cubic Pt3In7 in Im-3m, cubic; DFT (r2SCAN); unit cell volume 859.2 Å³; number of formula units Z 4; volume per atom 21.48 Å³
NbNi2Te2Se in P21/m; rVV10; unit cell volume (12 atoms) 266.2 Å³
tetragonal Ca2LaGeP in P4mm, tetragonal; PBEsol+D3(BJ); unit cell volume 150.5 Å³; number of formula units Z 1
Heusler Pd2HfAl in Fm-3m, cubic; PET-OMat (a learned potential that was trained on PBE), at its own relaxed structure and not DFT's; unit cell volume 264.8 Å³; number of formula units Z 4
orthorhombic EuAg in Pnma, orthorhombic; hybrid DFT (HSE06); unit cell volume 251.2 Å³; number of atoms in the cell 8
trigonal Rb3ClBr2 in P-3m1, trigonal; PBEsol+SOC; unit cell volume (Z = 1) 229.9 Å³
cubic Sr2AuAs in Fm-3m, cubic; PET-OMAD-S (machine-learned potential); unit cell volume 423.4 Å³; number of formula units Z 4
monoclinic Ni3GeS5 in P21/m, monoclinic; r²SCAN+rVV10; unit cell volume (Z = 8) 1165 Å³